According to r2SCAN+rVV10, GaSiAsSe (P3m1, no. 156) (at 600 K) has a median speed (heat carriers along the worst direction) of 1.2 km/s and a median lifetime (heat carriers along the worst direction) of 47 ps.
At the r2SCAN level, alpha-Y2NCl3 (at 300 K) shows a median speed (heat carriers along the best direction) of 2.3 km/s and a median lifetime (heat carriers along the best direction) of 1.3 ps.
According to r2SCAN+rVV10, GePS (Pnna) (at 300 K) has a median speed (heat carriers along the best direction) of 2.5 km/s and a median lifetime (heat carriers along the best direction) of 23 ps.
At the r2SCAN level, La2Zr2O5Se2 (I4/mmm, no. 139) (at 600 K) shows a median speed (heat carriers along the best direction) of 2.2 km/s and a median lifetime (heat carriers along the best direction) of 5.3 ps.
According to r2SCAN+U, Sr2FeO3Cl (P4/nmm) (at 300 K) has a median speed (heat carriers along the worst direction) of 1.7 km/s and a median lifetime (heat carriers along the worst direction) of 12 ps.
According to r2SCAN, BaY2O4 (Pnma) (at 600 K) has a median speed (heat carriers along the worst direction) of 2.4 km/s and a median lifetime (heat carriers along the worst direction) of 8.8 ps.
According to r2SCAN, strontium dysprosium sulfide (SrDy2S4) (Pnma, no. 62) (at 300 K) has a median speed (heat carriers along the best direction) of 1.6 km/s and a median lifetime (heat carriers along the best direction) of 8.5 ps.
At the r2SCAN+rVV10 level, rubidium palladium phosphide (Rb2PdP2) (Cmcm, no. 63) (at 300 K) shows a median speed (heat carriers along the worst direction) of 1.3 km/s and a median lifetime (heat carriers along the worst direction) of 8.2 ps.
At the r2SCAN+rVV10 level, palladium titanium sulfide (PdTi2S6) (P-1, no. 2) (at 300 K) shows a median speed (heat carriers along the worst direction) of 1.4 km/s and a median lifetime (heat carriers along the worst direction) of 40 ps.
According to r2SCAN, NaMnP (P4/nmm) (at 600 K) has a median speed (heat carriers along the worst direction) of 1.9 km/s and a median lifetime (heat carriers along the worst direction) of 6.0 ps.
At the r2SCAN+rVV10 level, PtGeO4 (C2/m) (at 600 K) shows a median speed (heat carriers along the worst direction) of 1.3 km/s and a median lifetime (heat carriers along the worst direction) of 28 ps.
According to r2SCAN+rVV10, Tm(OH)2Cl (Pnma, no. 62) (at 300 K) has a median speed (heat carriers along the worst direction) of 1.8 km/s.
At the r2SCAN+rVV10 level, ordered W0.5Mo0.5TeSe (P-6m2, no. 187) (at 600 K) shows a median speed (heat carriers along the worst direction) of 1.4 km/s and a median lifetime (heat carriers along the worst direction) of 51 ps.
At the r2SCAN level, Zn2Sn3O8 (C2/m) (at 600 K) shows a median speed (heat carriers along the worst direction) of 2.0 km/s and a median lifetime (heat carriers along the worst direction) of 33 ps.
According to r2SCAN, potassium iron sulfide (KFe2S3) (Cmcm, no. 63) (at 300 K) has a median speed (heat carriers along the worst direction) of 1.3 km/s and a median lifetime (heat carriers along the worst direction) of 6.8 ps.
At the r2SCAN+rVV10 level, Ge(SO4)2 (C2/c) (at 300 K) shows a median speed (heat carriers along the best direction) of 2.8 km/s and a median lifetime (heat carriers along the best direction) of 4.2 ps.